First-principles data

| Compound | Space group | Theory | net magnetization [μB/atom] |
|---|---|---|---|
| PbSnF<sub>8</sub> | No. 65 | optB86b-vdW | 0.00 |